First-principles data

compound  space group  system  functional  remark  result  expt.
monoclinic Ti<sub>5</sub>VC<sub>5</sub>  C2/m, #12  -  r2SCAN  -  compression modulus 236 GPa  -
Ba2GaAsO  P21/m  at 600 K  r²SCAN+rVV10  -  cutoff frequency for 50% of the phonon heat transport 38 1/cm; cutoff frequency for 90% of the phonon heat transport 109 1/cm  -
Ca8As5I  I-4  -  r²SCAN+rVV10  -  I-site V<sub>zz</sub> 2.03 ×10²¹ V/m²; asymmetry parameter of the electric field gradient at I 0.00; unsigned quadrupole coupling constant (QCC) of I 33.7 MHz; frequency of the uppermost I NQR line 10.1 MHz  -
tetragonal SrAgF<sub>4</sub>  I4<sub>1</sub>/a, #88  -  r2SCAN  -  AFM ordering temperature (T<sub>N</sub>) 4.8 K; mean-field transition temperature T<sub>MF</sub> 6.1 K; Weiss temperature -6.1 K; magnon energy bandwidth 3.1 meV; spin-wave velocity along the fastest direction 2.0 km/s; velocity of the slowest spin waves 1.2 km/s  -
tetragonal YbOBr  P4/nmm, #129  T = 300 K  r²SCAN+rVV10  -  upper cut-off frequency enclosing 50% of the integrated spectral thermal conductivity κ(ω) for 100 nm grains 87 1/cm; upper cut-off frequency enclosing 90% of the integrated spectral thermal conductivity κ(ω) for 100 nm grains 443 1/cm  -
orthorhombic Li<sub>2</sub>Ni<sub>5</sub>Si  Pbam, #55  -  r2SCAN  -  phonon-limited electrical resistivity at 300 K in the lowest-resistivity direction 17.39 micro-ohm cm  -
tetragonal YCu<sub>6</sub>Ge<sub>2</sub>(102) surface  P4/mmm, #123  -  r2SCAN  -  surface energy σ 1.24 J/m2  -
CaFe2Sb2(PO4)6  R-3  -  r²SCAN+U  -  n(P 3p) per atom summed over filled states 1.0; occupied P 3p band centre relative to the VBM -5.04 eV; n(O 2p) per atom summed over filled states 5.1; occupied O 2p band centre relative to the VBM -2.75 eV  -
cubic Ni<sub>6</sub>Pd<sub>2</sub>N  Fm-3m, #225  -  r²SCAN with spin–orbit coupling  -  magnetization due to electron spin 0.49 T  -
perovskite YTiO<sub>3</sub>  Pnma, #62  nitrogen-on-oxygen substitution (NO) (4-fold site), site fraction 1/24  HSE06  -  computed widest gap in the density of states around E<sub>F</sub> 2.272 eV; computed occupied-unoccupied gap 1.342 eV; M<sub>tot</sub> per cell 7 μ_B; largest single-site spin moment (m<sub>max</sub>) 0.734 μ_B  undoped YTiO3 (perovskite, Pnma): band gap = 1.0 eV (Mott insulator)
CsCuF4  I4/mcm  -  r2SCAN  -  atomic volume 19.7 Å3/atom  -
monoclinic Cs<sub>3</sub>PaNp<sub>2</sub>Te<sub>6</sub>  C2/m, #12  -  r²SCAN+rVV10  -  ΔH<sub>f</sub> -1.34 eV atom⁻¹  -
F-43m GaAs(110) on I-42d CdSiAs2(110)  -  -  r²SCAN+rVV10 with HSE06 band edges  -  VBO (GaAs − CdSiAs<sub>2</sub>) 0.219 eV; CBO (GaAs − CdSiAs<sub>2</sub>) 0.0713 eV  -
rhombohedral LaB<sub>3</sub>O<sub>6</sub>(10-10) surface  R3, #146  -  r2SCAN  -  surface energy σ 1.20 J/m2  -
tetragonal Na<sub>5</sub>TbMo<sub>4</sub>O<sub>16</sub>  I4<sub>1</sub>/a, #88  -  HSE06  4f levels left out  computed minimum direct band gap 5.39 eV  -
BaSrOSe  Pca21  -  HSE06  -  computed minimum direct band gap 3.17 eV; computed band gap in the presence of spin-orbit coupling 3.07 eV  -
a-SnSiZnInO<sub>x</sub> (Sn:Si:Zn:In = 44:29:15:12)  -  -  r²SCAN+rVV10  a learned potential made the glass  phonon heat capacity C<sub>v</sub>(500 K) in the harmonic approximation 0.533 J g⁻¹ K⁻¹; phonon heat capacity C<sub>v</sub>(600 K) in the harmonic approximation 0.555 J g⁻¹ K⁻¹  -
SrCuAl  P4/nmm  -  r2SCAN  -  plasma energy 4.92 eV; root-mean-square Fermi velocity 6.16 ×10⁵ m/s; ρ<sub>0λ</sub> product 13.5 ×10⁻¹⁶ Ω m²; smallest principal plasma frequency 3.08 eV; maximum plasma energy ħω_p 5.61 eV; resistivity × MFP along the best axis 10.6 ×10⁻¹⁶ Ω m²  -
orthorhombic Y<sub>3</sub>Ni<sub>4</sub>Zn<sub>2</sub>  Amm2, #38  -  r²SCAN+rVV10  -  D<sub>calc</sub> 6.91 g/cm3; formation energy ΔE<sub>cp</sub> relative to the most competing phases 55 meV/atom; atomisation energy per atom 4.37 eV atom⁻¹; DOS at E<sub>F</sub> 0.70 per eV per atom  -
Sc2HfRh3  Cmmm  -  r2SCAN  -  wavelength of the dip in reflectivity 420 nm; reflectance at the local minimum of the reflection spectrum 30 %  -
monoclinic CsNaI<sub>2</sub>O<sub>6</sub>  Pm, #6  -  LDA  doubtful: it includes the strain energy of another functional's geometry  ΔH<sub>f</sub> -1.22 eV atom⁻¹  -
Mg4Rh2In5  P2/m  -  r2SCAN  -  atomic volume 20.7 Å3/atom  -
C2/c Y2SiO5(11-1) on P63/mmc Ru(10-11)  -  -  r²SCAN+rVV10  an idealized interface; this method failed its lab check  inverse interface capacitance (electronic response only) 0.1 m²/F; ΔEOT in the optical (ion-clamped) limit 0.0 Å  -
tetragonal Rh<sub>5</sub>Zn<sub>2</sub>SiB<sub>2</sub>  P4/mbm, #127  -  r2SCAN  -  average imaginary part of the interband relative permittivity (800–2500 nm) 32  -
monoclinic Li<sub>7</sub>I<sub>8</sub>  C2/m, #12  -  r²SCAN+D4  -  D<sub>calc</sub> 4.21 g/cm3; formation energy ΔE<sub>cp</sub> relative to the most competing phases 19 meV/atom  -
tetragonal Mg(BC<sub>4</sub>N<sub>4</sub>)<sub>2</sub>·2H<sub>2</sub>O  I-42d, #122  -  r²SCAN+rVV10  -  second-order elastic constant C<sub>11</sub> 26.9 GPa; second-order elastic constant C<sub>12</sub> 18.6 GPa; second-order elastic constant C<sub>13</sub> 21.4 GPa; second-order elastic constant C<sub>33</sub> 41.0 GPa; second-order elastic constant C<sub>44</sub> 7.6 GPa; second-order elastic constant C<sub>66</sub> 12.2 GPa  -
tetragonal ZrTa<sub>2</sub>Ga<sub>4</sub>  I4/mmm, #139  -  r2SCAN  -  imaginary part of the dielectric constant due to interband transitions at 3 eV 18; imaginary part of the dielectric constant due to interband transitions at 5 eV 12  -
LuAgTe2  P-3m1  -  r²SCAN+rVV10  -  E<sub>hull</sub> 8 meV/atom; atomisation energy per atom 4.18 eV atom⁻¹; D<sub>calc</sub> 8.14 g/cm3; energy of formation including the spin-orbit interaction -0.980 eV atom⁻¹  LuAgTe2 (trigonal, CuScS2 type, P3m1): density = 8.06 g/cm³ (X-ray)
cubic Li<sub>5</sub>Mg<sub>2</sub>Cu<sub>4</sub>Ge<sub>4</sub>  F-43m, #216  -  r²SCAN+rVV10, from the optical spectrum  -  Drude plasma frequency 5.27 eV  -
cubic UPt<sub>4</sub>Au(100) surface  F-43m, #216  outermost layer half a layer of U, subsurface 2 Pt  r2SCAN  -  outward displacement of the outermost U atoms relative to the slab centre -0.46 Å  -
rhombohedral HgCdO<sub>2</sub>  R-3m, #166  mercury vacancy defect (VHg)  r²SCAN with HSE06 band edges  further charges may be stable  unpaired-spin count for q = +2 2; unpaired-spin count for q = +1 1; unpaired-spin count for q = -2 0.00  -
orthorhombic Ba<sub>2</sub>Rh<sub>2</sub>Zn  Immm, #71  -  LDA  -  computed E<sub>gap</sub> 0.00 eV  -